formula & space group & functional & remark & result \\
\hline
Ag2CaIN & P4/mmm & optB86b-vdW & doubtful & volume of the conventional unit cell (Z = 1) 100.2 Å³ \\
Mn2NaO4 & Pnma & r2SCAN & - & cell volume 280.8 Å³; number of formula units Z 4 \\
Ir2Ti & Cmmm & SG4 & - & unit-cell volume (12 atoms) 171.5 Å³ \\
Cs3KHf4Te8 & R3m & HSE06 & - & unit cell volume (hexagonal axes) 1601 Å³; number of formula units Z 3; volume per atom 33.35 Å³ \\
AgCd2GaSe4 & Pm & LDA & - & unit cell volume (8 atoms) 206.2 Å³ \\
Ge3Hf2N8Si & Cm & PET-OMAD-S (machine-learned potential) & - & unit-cell volume 303.6 Å³; number of formula units Z 2 \\
Cu6LuO22Ta7 & C2 & PBEsol & - & unit-cell volume (72 atoms) 849.6 Å³ \\
SrRhO3 & Imma & HSE06 & - & cell volume 238.9 Å³; number of atoms in the cell 20 \\
AsBi2S & R-3m & PET-OMat-S (machine-learned potential) & - & unit cell volume (hexagonal axes, Z = 3) 321.8 Å³ \\
HfOSi & P4/nmm & PBEsol & - & unit cell volume (6 atoms) 76.24 Å³ \\
BaO6SrZr2 & Fm-3m & PET-OMAD-S (machine-learned potential) & - & volume of the unit cell 574.4 Å³; number of formula units Z 4 \\
Hf4Mo & C2/m & HSEsol & - & volume of the conventional unit cell 204.8 Å³; number of formula units Z 2 \\
Ni2Pt & I4/mmm & EAM (force field) & - & cell volume V 71.01 Å³; number of atoms in the cell 6; volume per atom 11.83 Å³ \\
Al4MoRh6W & I4/mmm & r2SCAN & - & conventional cell volume 327.1 Å³; number of formula units Z 2 \\
La2ZnNiO6 & P21/c & r²SCAN+U & - & volume of the unit cell (Z = 2) 230.2 Å³; volume per atom 11.51 Å³ \\
N2NbTi & Imma & r2SCAN & - & volume of the conventional unit cell (Z = 8) 324.9 Å³; volume per atom 10.15 Å³ \\
C5Nb2Ti3 & C2/m & SevenNet-l3i5 (machine-learned potential) & - & conventional cell volume (20 atoms) 214.7 Å³; volume per atom 10.73 Å³ \\
Pd2SSe5Sn2 & Cm & rVV10 & - & volume of the conventional unit cell 536.3 Å³; number of formula units Z 2; volume per atom 26.82 Å³ \\
Al2CuLa & F-43m & LDA & - & cell volume V (16 atoms) 302.0 Å³ \\
CuRh2Zn & I-4m2 & HSE06 & - & volume of the unit cell (Z = 2) 106.6 Å³; volume per atom 13.32 Å³ \\
AsEuRh & P6_3/mmc & r2SCAN & - & volume of the unit cell (6 atoms) 129.5 Å³; volume per atom 21.59 Å³ \\
AlB2InSb4 & P-4m2 & PET-OMat-S (machine-learned potential) & - & volume of the conventional unit cell (16 atoms) 404.4 Å³; volume per atom 25.27 Å³ \\
rock-salt CTa & - & AM05 & - & volume of the conventional unit cell (Z = 4) 87.28 Å³ \\
LuZr3N4 & Cmmm & r2SCAN & - & conventional cell volume (16 atoms) 196.5 Å³ \\
1T-NbS2 & - & r²SCAN+D3(BJ) & - & unit cell volume (3 atoms) 58.00 Å³ \\
C5Hf2NbWZr & P6_3mc & r2SCAN & - & volume of the unit cell (Z = 2) 235.8 Å³; volume per atom 11.79 Å³ \\
Y3Cu4Si2 & C2/m & PBEsol & - & unit-cell volume (18 atoms) 322.3 Å³ \\
AuCuHfZn & F-43m & PET-OMat-S (machine-learned potential) & - & cell volume V 261.8 Å³; number of formula units Z 4 \\
SbTeY & P4/nmm & PBE & - & cell volume V 170.5 Å³; number of atoms in the cell 6 \\
SrMg2Sb2 & I4/mmm & SCAN+rVV10 & - & unit cell volume 289.2 Å³; number of formula units Z 2 \\
DyNi4Th & F-43m & r2SCAN & - & unit-cell volume (Z = 4) 370.8 Å³ \\
AlMn6Pt & Pm-3 & r2SCAN & - & volume of the unit cell (8 atoms) 121.5 Å³; volume per atom 15.19 Å³ \\